Simulation summary

Crystal, Symmetry, Case, Functional, Result
Ti4InC3, "P6_3/mmc, no. 194", -, r²SCAN, ⟨q_Bader⟩(Ti) 1.64 e; ⟨q_Bader⟩(In) -0.80 e; ⟨q_Bader⟩(C) -1.92 e
Na4Bi3InTe8, "R-3m, no. 166", -, r²SCAN+rVV10, zz component of the Bi electric-field-gradient tensor in its principal axis system 3.57 ×10²¹ V/m²; electric field gradient asymmetry η at the bismuth nucleus 0.22; Bi quadrupolar coupling constant C_Q (absolute value) 36.5 MHz; frequency of the uppermost Bi NQR line 6.05 MHz; zz component of the In electric-field-gradient tensor in its principal axis system 0.29 ×10²¹ V/m²; electric field gradient asymmetry η at the indium nucleus 0.00
Cu2ZnSnS2Se2, "Fmm2, no. 42", -, r²SCAN, density ρ 5.173 g cm⁻³; ⟨d_NN⟩ 2.352 Å; cell length a 7.794 Å; b lattice parameter 7.878 Å; unit cell dimension c 11.15 Å; average Sn-site bond length (4 nearest neighbors) 2.513 Å
AlGeSe, "R-3m, no. 166", -, HSE06+SOC, intrinsic a-axis thermopower at 600 K 335 μV K⁻¹; intrinsic a-axis thermopower at 900 K 152 μV K⁻¹; intrinsic c-axis thermopower at 600 K -1303 μV K⁻¹; intrinsic c-axis thermopower at 900 K -944 μV K⁻¹
CoPt2Ni, "P4/mmm, no. 123", "(1 1 0) surface plane, 3.8 Å film", GGA-PBEsol, work function φ 5.43 eV
La2SnO5, "Pnma, no. 62", conduction electrons, r²SCAN+SOC, thermoelectric power at 300 K and a carrier density of 1e+18 cm⁻³ -400 μV K⁻¹; thermoelectric power at 300 K and a carrier density of 1e+19 cm⁻³ -211 μV K⁻¹; thermoelectric power at 300 K and a carrier density of 1e+20 cm⁻³ -67 μV K⁻¹
Nb4W2Ge3C3, "C2/c, no. 15", -, r²SCAN, minimum W–C interatomic distance 2.11 Å; minimum Nb–C interatomic distance 2.20 Å; minimum W–Ge interatomic distance 2.68 Å
La2MgPd3Zn4, P-4m2, -, r²SCAN, unscreened Drude plasma frequency ħω_p 4.29 eV; minimum Drude plasma frequency over polarization directions 3.01 eV; lowest plasmon energy 11.98 eV; −ε′/ε″ (633 nm) 0.71; solar energy absorption of an opaque layer 32 %; luminous transmittance T_lum for a 10 nm thin film 37 %